DFT results

Within r²SCAN, copper aluminate spinel is found to have an interband ε2 at 0.5 eV of 3.0, an interband ε2 at 0.75 eV of 3.5, an interband ε2 at 1 eV of 3.3, an interband ε2 at 1.25 eV of 2.9, an interband ε2 at 1.5 eV of 0.37 and an interband ε2 at 2 eV of 0.64.